Calculated properties

## ordered Zn0.25Cd0.75Se0.5Te0.5 (Amm2, orthorhombic)
HSE results
calculated band-gap energy: 1.37 eV

## ZrTi2Ga4 (I4/mmm, tetragonal)
isotropic Eliashberg theory in r²SCAN results
isotropic Eliashberg Tc (r2SCAN): 0.6 K

## SrCaPb (Pnma, orthorhombic), In_Pb defect, 1 in 8
GGA-PBEsol results
remark: doubtful: the moment doesn't fit the electron count, so bands are partly filled on this k-mesh
net spin magnetic moment per cell: 0.778 μB
max. atomic spin moment ms: 0.152 μB

## CsK2MnCl5 (I4/mcm, tetragonal)
r²SCAN+U+rVV10 results
mh (∥ ab): 32 m_0
hole eff. mass (c direction): 3.8 m_0

## Zn2InN (P63/mmc, hexagonal)
PET-MAD-S 1.6 (machine-learned potential) results
remark: without LO-TO splitting
ω_max(Γ): 381 1/cm

## LaPt4CuAl2 (C2/m)
GGA-PBEsol results
average volume per atom: 17.0 Å³ per atom

## Cu2GeS2Se (Imm2)
MACE-MPA-0 (machine-learned potential) results
average volume per atom: 19.8 Å³ per atom

## C36H20F4N10O8 (P-1, triclinic)
r²SCAN+rVV10 results
calculated minimum direct band gap: 0.46 eV

## TmInSnBr6 (P312)
HSE results
remark: 4f levels left out
calculated minimum direct band gap: 3.56 eV
calculated band gap with SOC: 3.37 eV
calculated smallest direct gap including spin–orbit coupling (SOC): 3.51 eV

## Sr6Bi2AsP (P21/c), (001) surface, ending in half a plane of Sr2Bi2 over 2 Sr, from the bulk band edges
HSE results
E_vac − E_VBM: 3.92 eV

## SrCaTa2O4N2 (P21)
HSE results
remark: without LO-TO splitting
ω_max(Γ): 993 1/cm

## ScCu5Ga2 (P4/mmm, tetragonal)
r²SCAN results
intraband plasma frequency: 4.97 eV
√⟨v_F²⟩: 6.90 ×10⁵ m/s
electrical resistivity times electron MFP: 14.7 ×10⁻¹⁶ Ω m²
plasma frequency along the direction where it is lowest: 4.40 eV
maximum Drude plasma frequency: 5.23 eV
ρ × λ (best axis): 13.8 ×10⁻¹⁶ Ω m²

## amorphous 36.6SnO2-31.2ZnO-24.7HfO2-7.5Ga2O3 (mol%)
r²SCAN results
remark: a learned potential made the glass
zero-frequency dielectric constant: 15.889

## C10H12I2N2 (P-1, triclinic)
r²SCAN+rVV10 results
energy separation between the two highest valence bands: 0.01 eV

## YAg8 (I4/mmm, tetragonal)
r²SCAN results
average QTAIM charge of Y: 1.75 e
average QTAIM charge of Ag: -0.22 e

## CdZn4Te5 (P3m1)
r²SCAN shifted to the HSE06 gap with spin–orbit coupling results
calculated excess of the optical onset over the energy gap: 0.27 eV
direct absorption onset at α = 10 μm⁻¹: 3.16 eV
589 nm absorption coefficient due to k-conserving transitions: 1.7 per μm
η_max of an ideal 0.5 μm thick solar cell (direct transitions only): 21.8 %

## vacancy-ordered double perovskite Cs2PtI6
r²SCAN+rVV10 results
11 component of the elastic stiffness tensor in Voigt notation: 21.4 GPa
12 component of the elastic stiffness tensor in Voigt notation: 11.1 GPa
44 component of the elastic stiffness tensor in Voigt notation: 10.7 GPa

## Ag2VO2(AsO4) (P-1, triclinic)
HSE results
calculated minimum direct band gap: 2.95 eV
calculated band gap with SOC: 2.87 eV

## Eu(SH)Br (P63mc, hexagonal)
r²SCAN+rVV10 results
E_VBM − E_VBM(opposite spin): 3.28 eV
opposite-spin CBM relative to the overall CBM: 0.44 eV

## Mg6RhPt2 (P-3m1, trigonal)
r²SCAN results
bulk modulus B: 86 GPa

## γ-BiB3O6, O_i defect, in the growth that favours it most
r²SCAN with HSE06 band edges results
remark: further charges may be stable
E_f(q = +1, EF = E_VBM): 1.96 eV
E_f(q = 0, EF = E_VBM): 2.94 eV
E_f(q = -1, EF = E_VBM): 6.12 eV
E_f(q = -2, EF = E_VBM): 8.78 eV

## Sn3SeS2 (Immm, orthorhombic)
r²SCAN+rVV10 results
average volume per atom: 25.0 Å³ per atom

## Na4Fe2(PO4)3 (R-3c, rhombohedral)
r²SCAN+U results
maximum local spin magnetic moment μ_spin within a sphere: 3.79 μB
ΔE (lowest non-altermagnetic order minus lowest altermagnetic order): -43 meV per magnetic atom

## Ca4ScS5 (I4/mmm, tetragonal)
r²SCAN results
CIE 1976 lightness: 40
redness (a*): -2
b* coordinate in CIELAB colour space: -7
C* value in CIELAB color space: 7